Calculated properties

formula  symmetry  case  theory  density of electronic states g(E) within roughly 0.2 eV on either side of the Fermi level [states/eV per atom]
orthorhombic GeSeTe  Immm  at 4.5 GPa  HISS  0.182